Computed values

Crystal & Symmetry & Theory & Energy above the convex hull [meV/atom] & E$_{coh}$ per atom [eV per atom] & D$_{calc}$ [g/cc] \\
\hline
CdPtBr$_5$ & C2/c & r2SCAN+rVV10 & 41 & 2.72 & 6.01 \\
KGdBeF6 & P21/m & r2SCAN & 0.0 & 5.40 & 4.37 \\